Computed values

With HSE06, we obtain for InGaCrAlO6 (R3, no. 146) (spiral magnetic structure, 120° turn angle) a largest atomic spin magnetic moment of 2.425 μB and an energy relative to the ferromagnetically initialized state of 0.333 meV per Cr atom.
Calculations on Zr2CrFe3 (R-3m, no. 166) with PBEsol+SOC (remark: not the ground state; doubtful: the result may owe much to the strain of another method's geometry) yield a largest atomic spin magnetic moment of 1.671 μB.
Calculations on NaMn3O6 (C2/m, no. 12) with r²SCAN+rVV10 yield a largest atomic spin magnetic moment of 2.381 μB.
With HSE06, we obtain for a (110)-oriented surface of Co2P2O7 (C2/m, no. 12) (thickness t = 5.0 Å) a largest atomic spin magnetic moment of 2.680 μB.
With WC, we obtain for CuGeF6 (P-1, no. 2) a largest atomic spin magnetic moment of 0.754 μB.